First-principles data

AgSrGe2O6 [C2/c, no. 15] was studied in r²SCAN, where its mean atoms-in-molecules (AIM) charge on Ag equals 1.01 e, its mean atoms-in-molecules (AIM) charge on Sr equals 1.65 e, its mean atoms-in-molecules (AIM) charge on Ge equals 2.47 e and its mean atoms-in-molecules (AIM) charge on O equals -1.27 e. Fe2LuO4 [C2/m, no. 12] was studied in r2SCAN+U, where its mean atoms-in-molecules (AIM) charge on Lu equals 2.22 e, its mean atoms-in-molecules (AIM) charge on Fe equals 1.66 e and its mean atoms-in-molecules (AIM) charge on O equals -1.39 e. UTl2Cl5F [Cm, no. 8] was studied in r2SCAN+rVV10, where its mean atoms-in-molecules (AIM) charge on Tl equals 0.79 e, its mean atoms-in-molecules (AIM) charge on U equals 2.45 e, its mean atoms-in-molecules (AIM) charge on Cl equals -0.67 e and its mean atoms-in-molecules (AIM) charge on F equals -0.71 e. ordered Mg1.5Zn3.5Cu [R-3m, no. 166] was studied in r²SCAN, where its mean atoms-in-molecules (AIM) charge on Mg equals 1.56 e, its mean atoms-in-molecules (AIM) charge on Cu equals -0.52 e and its mean atoms-in-molecules (AIM) charge on Zn equals -0.52 e.